triclinic Li₂Ca₂BrCl₅ [P1] | HSEsol | unit-cell volume 234.0 Å³ | number of formula units Z 1 | volume per atom 23.40 Å³
MgO [P63/mmc] | r2SCAN meta-GGA | unit-cell volume (Z = 6) 112.8 Å³
tetragonal HfV₂Al₄ intermetallic [I4/mmm] | r2SCAN meta-GGA | unit-cell volume (14 atoms) 217.6 Å³
hexagonal SrGa₂As₂ (strontium gallium arsenide) [P6₃/mmc] | DFT (PBEsol) | unit-cell volume 240.3 Å³ | number of atoms in the cell 10
ilmenite-type ZnGeO₃ | DFT (PBEsol) | unit-cell volume (hexagonal axes) 298.2 Å³ | number of formula units Z 6 | volume per atom 9.939 Å³
trigonal In₂NP [P3m1] | MACE-MPA-0 (machine-learned potential) | unit-cell volume (4 atoms) 82.42 Å³ | volume per atom 20.61 Å³
rock-salt InP [Fm3̄m] | r²SCAN+D3(BJ) | unit-cell volume (Z = 4) 162.5 Å³
monoclinic Fe₃Rh₃AsP₂ [Pm] | MACE-MPA-0 (machine-learned potential) | unit-cell volume 117.5 Å³ | number of atoms in the cell 9
ScRhAg2 [I4/mmm] | DFT-LDA | unit-cell volume (8 atoms) 126.1 Å³ | volume per atom 15.76 Å³
cubic Ta [Fm3̄m] | DFT (PBEsol) | unit-cell volume 72.94 Å³ | number of atoms in the cell 4
tetragonal Fe₄Co₃Pt intermetallic [P4/mmm] | DFT (PBE) | unit-cell volume 97.51 Å³ | number of formula units Z 1
Sr2Ir3Cu [R-3m] | r2SCAN meta-GGA | unit-cell volume (hexagonal axes, 18 atoms) 337.1 Å³ | volume per atom 18.73 Å³
Pt [Fm-3m] | GFN1-xTB (tight binding) | unit-cell volume 69.18 Å³ | number of atoms in the cell 4
B2 TiAl | HSE06 hybrid DFT | unit-cell volume (Z = 1) 31.61 Å³
tetragonal Ba₂CaO₂Cl₂ [I4/mmm] | r2SCAN meta-GGA | unit-cell volume (14 atoms) 316.7 Å³
Ru2NiAgAl4 [R-3m] | DFT-LDA | unit-cell volume (hexagonal axes) 314.6 Å³ | number of formula units Z 3
tetragonal Ca₂TiMnO₆ (calcium titanium manganese oxide) [P4/mmm] | DFT (PBEsol) | unit-cell volume 107.7 Å³ | number of atoms in the cell 10 | volume per atom 10.77 Å³
rhombohedral Ti₃TaCo₄ intermetallic [R3̄m] | EAM (force field) | unit-cell volume (hexagonal axes, Z = 3) 338.9 Å³ | volume per atom 14.12 Å³
wurtzite CuI | GFN1-xTB (tight binding) | unit-cell volume 118.9 Å³ | number of formula units Z 2
tetragonal Sc₃Rh₅B₂ (scandium rhodium boride) [P4/mbm] | r2SCAN meta-GGA | unit-cell volume 275.8 Å³ | number of atoms in the cell 20 | volume per atom 13.79 Å³
tetragonal In₄GaSb₅ (indium gallium antimonide) [I4̄] | BEEF-vdW | unit-cell volume 719.1 Å³ | number of formula units Z 2
tetragonal AsVO₄ [I4₁/amd] | r2SCAN meta-GGA | unit-cell volume 286.1 Å³ | number of atoms in the cell 24
rhombohedral CsCN [R3m] | SCAN | unit-cell volume (hexagonal axes, 9 atoms) 224.8 Å³
monoclinic HfZr₃GeSi [C2] | rev-vdW-DF2 | unit-cell volume (12 atoms) 233.9 Å³ | volume per atom 19.49 Å³